Task: estimate the DFT (r2SCAN) result for VHg2TlLi2K2S8 (#16).
Answer: conventional cell volume 408.3 Å³ and number of formula units Z 1